Calculated properties

r2SCAN run on rhombohedral CdHg₃SeS₃ (space group No. 160) finished: unit-cell volume (hexagonal axes) = 643.9 Å³, number of formula units Z = 3, volume per atom = 26.83 Å³
r2SCAN run on tetragonal Sr₂Fe₂OSe₂F₂ (space group No. 139) finished: volume of the conventional unit cell (18 atoms) = 310.6 Å³, volume per atom = 17.26 Å³
PBE run on hexagonal WN (space group No. 186) finished: unit-cell volume = 164.2 Å³, number of atoms in the cell = 16
r2SCAN+rVV10 run on orthorhombic GeClI (space group No. 62) finished: unit cell volume (Z = 4) = 362.8 Å³
WC run on orthorhombic SrMgPdSi₂ (space group No. 22) finished: unit cell volume (Z = 4) = 387.7 Å³
r2SCAN+D3(BJ)-ATM run on V4InGaC2 (space group P-6m2) finished: volume of the unit cell = 99.13 Å³, number of formula units Z = 1, volume per atom = 12.39 Å³
r2SCAN run on orthorhombic TaGe₂ (space group No. 69) finished: cell volume V (Z = 4) = 193.1 Å³, volume per atom = 16.09 Å³
SOGGA run on orthorhombic SnPb₃C₂Ge₂ (space group No. 25) finished: volume of the unit cell = 188.3 Å³, number of atoms in the cell = 8
optPBE-vdW run on tetragonal Ba₃Ti₂S₇ (space group No. 139) finished: volume of the conventional unit cell = 589.9 Å³, number of formula units Z = 2
r2SCAN+rVV10 run on rhombohedral SnSb₂Te₄ (space group No. 166) finished: cell volume (hexagonal axes) = 682.7 Å³, number of formula units Z = 3, volume per atom = 32.51 Å³
r2SCAN+D4 run on monoclinic CuBr₂ (space group No. 12) finished: conventional cell volume = 153.1 Å³, number of atoms in the cell = 6
r2SCAN+D3(BJ) run on tetragonal CSe₂ (space group No. 136) finished: unit-cell volume = 184.0 Å³, number of formula units Z = 2
PBEsol run on B20 MnSi (space group P213) finished: unit cell volume (Z = 4) = 89.33 Å³
r2SCAN+rVV10 run on Rb2Pb2Te3 (space group I213) finished: unit cell volume = 1083 Å³, number of atoms in the cell = 28
vdW-DF2 run on tetragonal ScCu₂ (space group No. 139) finished: unit cell volume = 98.58 Å³, number of atoms in the cell = 6, volume per atom = 16.43 Å³
r2SCAN+rVV10 run on hexagonal Pa₅AlSb₃ (space group No. 193) finished: unit cell volume = 446.6 Å³, number of formula units Z = 2, volume per atom = 24.81 Å³
MACE-MPA-0 (machine-learned potential) run on tetragonal K₃Tl₂Br₅ (space group No. 139) finished: volume of the unit cell (Z = 2) = 762.5 Å³, volume per atom = 38.12 Å³
LDA run on tetragonal CaTiCu₂ (space group No. 123) finished: cell volume = 65.51 Å³, number of formula units Z = 1, volume per atom = 16.38 Å³
PET-OMat-S (machine-learned potential) run on tetragonal SrMg₆InGa (space group No. 99) finished: unit cell volume (9 atoms) = 225.2 Å³, volume per atom = 25.02 Å³
SevenNet-l3i5 (machine-learned potential) run on monoclinic Ba₅Bi₂O₂ (space group No. 12) finished: unit-cell volume = 645.5 Å³, number of atoms in the cell = 18, volume per atom = 35.86 Å³
PET-OMAD-S (machine-learned potential) run on orthorhombic ReB (space group No. 63) finished: unit cell volume = 79.73 Å³, number of atoms in the cell = 8, volume per atom = 9.966 Å³
HSE06 run on Sn3As2Se6 (space group P-3) finished: conventional cell volume = 315.5 Å³, number of formula units Z = 1
r2SCAN+rVV10 run on Sc2O2S (space group P63/mmc) finished: unit cell volume = 134.2 Å³, number of formula units Z = 2
PBEsol run on rhombohedral Co₅Pd (space group No. 155) finished: unit-cell volume (hexagonal axes) = 200.6 Å³, number of formula units Z = 3, volume per atom = 11.15 Å³
PET-OMAD-S (machine-learned potential) run on ZrScNi4Si4 (space group Cmmm) finished: volume of the conventional unit cell (Z = 2) = 269.5 Å³
MACE-MPA-0 (machine-learned potential) run on orthorhombic TiNb₆Pb (space group No. 38) finished: unit cell volume = 299.2 Å³, number of formula units Z = 2
r2SCAN run on orthorhombic Mn₂TiS₄ (space group No. 74) finished: volume of the conventional unit cell (Z = 4) = 542.6 Å³
PBEsol run on rhombohedral InBN₂ (space group No. 160) finished: unit-cell volume (hexagonal axes) = 125.0 Å³, number of formula units Z = 3, volume per atom = 10.41 Å³
LDA run on A15 Ta₃Au finished: unit cell volume = 135.4 Å³, number of atoms in the cell = 8
PBEsol run on cubic BeZn₃S₄ (space group No. 215) finished: cell volume V = 143.0 Å³, number of atoms in the cell = 8, volume per atom = 17.87 Å³
r2SCAN+rVV10 run on tetragonal BaAu₂Se₂ (space group No. 92) finished: conventional cell volume (Z = 4) = 575.8 Å³
PBEsol run on monoclinic SiS₂ (space group No. 9) finished: unit cell volume (Z = 8) = 550.6 Å³